Simulation summary

r2SCAN gives Co 2p core electrons in TiNiSi-type MnCoGe (reference: CoTe2, in space group 164) a binding energy from the Fermi level of 778.14 eV, a binding energy shift of 0.08 eV, an initial state part of the shift of 0.20 eV and a screening part of the shift of -0.12 eV. HSE06 predicts that monoclinic PbCu2F6 [C2/m, #12] has a sizes of the largest moments within atomic spheres (Cu) of 0.82 μB. r2SCAN+rVV10 gives Ba3GeCl2 [Immm] a plasma frequency of 0.84 eV, a rms Fermi velocity of 2.64 ×10⁵ m/s, a resistivity times mean free path of 195 ×10⁻¹⁶ Ω m², a lowest plasma frequency of 0.74 eV, a highest plasma frequency of 0.91 eV and a resistivity times mean free path along best axis of 175 ×10⁻¹⁶ Ω m². r2SCAN predicts that tetragonal Ti2CuZn [P4/mmm, #123] has a wavelength (dip in reflectance) of 640 nm and a reflectance (dip in reflectance) of 46 %.